Compound & Symmetry & System & Method & Remark & Result \\
\hline
La–a-SiO₂ interface & - & - & r2SCAN meta-GGA & a learned potential made the glass & effective metal work function 3.22 eV; work function of the separated electrode 2.75 eV \\
MgCu₄Ge & F-43m & - & r2SCAN meta-GGA & - & average interband contribution to Im(ε) in the 800–2500 nm range 62 \\
Y₅Ni₂Te & I4/mcm & - & r2SCAN meta-GGA & - & imaginary part of the interband dielectric function at 3 eV 9.3; imaginary part of the interband dielectric function at 5 eV 8.0 \\
Er₂Cu(SO₄)₂(TeO₃)₂ & P-1 & at 600 K & r2SCAN meta-GGA & - & grain-interior phonon thermal conductivity parallel to a at 100 nm grain size 1.4 W m⁻¹ K⁻¹; lattice thermal conductivity along the b axis within a single 100 nm grain 0.99 W m⁻¹ K⁻¹; intragranular κ_lat along the c axis (grain size 100 nm) 1.0 W m⁻¹ K⁻¹ \\
C₁₃H₁₃ClN₂O & P-1 & - & r²SCAN+rVV10 & - & electron DOS mass mde 4.4 m_0; conduction band effective density of states Nc at 300 K 2.3e+20 cm⁻³; energy offset of the second conduction band from the first 0.32 eV; hole eff. mass 5.5 m_0; density of states effective mass of holes 5.6 m_0; VB effective density of states at 300 K 3.3e+20 cm⁻³ \\
SrCoGaO₆ & P312 & - & DFT (PBEsol) & - & largest atomic spin magnetic moment 1.342 Bohr magnetons \\
FeCoSi & P3m1 & - & r2SCAN meta-GGA & - & theoretical band-gap energy 0.00 eV \\
MgSc₄S₅ & I4/m & - & r2SCAN meta-GGA & metallic, and in good metals electrons carry most of the heat & Pugh's ductility index (B/G) 1.72; longitudinal sound velocity vL 7.21 km/s; shear wave velocity 4.12 km/s; average speed of sound 4.58 km/s; Debye characteristic temperature 523 K; minimum phonon thermal conductivity 1.3 W m⁻¹ K⁻¹ \\
TiTaNbMo6 & P312 & +1.5% biaxial strain in the (0001) plane, other dimensions held & r2SCAN meta-GGA & - & average DOS within approximately ±0.2 eV of the Fermi level 0.717 states/eV per atom; elastic strain energy 10.69 meV per atom; average in-plane normal stress (+ tensile, − compressive) 7.297 GPa \\
Ti₅Nb₅Sn₆ & Amm2 & - & r2SCAN meta-GGA & - & density of states at the Fermi level 0.58 per eV per atom \\
CaCu₂SiSe₄ & I-42m & - & SevenNet-0 (machine-learned potential) & doubtful: it relaxed to a cell whose proportions differ from the given one's by over 8% & lowest zone-centre optic mode frequency (negative when imaginary) 45.47 1/cm \\
Hf₃Zr₃NbN₈ & R-3m & - & r2SCAN meta-GGA & - & Hf 5d PDOS per atom integrated over occupied states 2.2; hafnium 5d band centre (filled states only, Fermi level at zero) -4.73 eV; Zr 4d PDOS per atom integrated over occupied states 2.4; zirconium 4d band centre (filled states only, Fermi level at zero) -4.22 eV; Nb 4d PDOS per atom integrated over occupied states 3.1; niobium 4d band centre (filled states only, Fermi level at zero) -4.83 eV \\
CsZnPuSe₃ & Cmcm & - & r²SCAN+rVV10 & - & absolute local spin moment on Pu including SOC 4.66 Bohr magnetons; total ms (with SOC) 4.86 μB per formula unit \\
Sn₂GeAs₄ & P3m1 & - & r²SCAN+rVV10 & - & ρ_calc 5.53 g cm⁻³; energy above the convex hull of competing phases 127 meV per atom; cohesive energy 3.27 eV atom⁻¹; DOS(EF) 0.09 per eV per atom \\
Ta₂Pd & Fmmm & - & r2SCAN meta-GGA & - & lowest zone-centre optic mode frequency (negative when imaginary) 85.66 1/cm \\
Ti₆VNi₅ & P2/m & - & r2SCAN meta-GGA & - & average Bader volume per Ti atom 10.6 Å^3; average Bader volume per V atom 14.7 Å^3; average Bader volume per Ni atom 17.3 Å^3 \\